Simulation summary

| compound | space group | system | theory | remark | result |
|---|---|---|---|---|---|
| RbLuZnSe<sub>3</sub> | Cmcm | - | r²SCAN+rVV10 | - | energy above hull 0.0 meV/atom; cohesive energy 4.13 eV/atom; density 5.74 g/cm³ |
| ZrNb<sub>3</sub>O<sub>6</sub> | R-3 | at 600 K | DFT (r2SCAN) | - | lattice thermal conductivity within one 100 nm grain (a) 3.3 W/(m K); lattice thermal conductivity within one 100 nm grain (b) 3.3 W/(m K); lattice thermal conductivity within one 100 nm grain (c) 3.8 W/(m K) |
| Ta<sub>2</sub>PdS<sub>6</sub> | C2/m | Si<sub>S</sub> (site 3 of 3), 1 in 18 | r²SCAN+D3(BJ) | - | substitution energy 2.79 eV |
| Ag₂UF₆ | #189 | - | GAM | - | net moment 0.22 μB/atom |
| glassy In–Ge–Se (9 at.% In, 38 at.% Ge and 53 at.% Se) | - | - | r²SCAN+rVV10 | a learned potential made the glass | harmonic heat capacity (100 K) 0.225 J/(g K); harmonic heat capacity (150 K) 0.265 J/(g K); harmonic heat capacity (200 K) 0.284 J/(g K); harmonic heat capacity (250 K) 0.293 J/(g K); harmonic heat capacity (300 K) 0.299 J/(g K); harmonic heat capacity (400 K) 0.305 J/(g K) |
| SrZnOTe | P2<sub>1</sub>2<sub>1</sub>2<sub>1</sub> | - | DFT (r2SCAN) | - | field gradient Vzz (Te) 19.5 ×10²¹ V/m²; field gradient's asymmetry (Te) 0.91 |
| film of cubic TmMg (111) on orthorhombic Ba<sub>5</sub>Sb<sub>4</sub> (201) | - | - | r²SCAN+rVV10 | this method failed a lab check: work of separation | work of separation 1.60 J/m² |
| orthorhombic La<sub>2</sub>CuO<sub>4</sub> | - | - | DFT (r2SCAN) | - | distance to the next valence band of its spin 0.31 eV |